hybrid DFT (HSE06) predicts that Ca$_4$Sb$_2$S (I4/mmm) has a volume of the conventional unit cell (Z = 2) of 433.8 Å³.